DFT results

Compound & Symmetry & Method & Unit cell volume [Å³] & Number of formula units Z \\
\hline
AuC4N3 & No. 46 & r2SCAN+D3(BJ) & 497.0 & 4 \\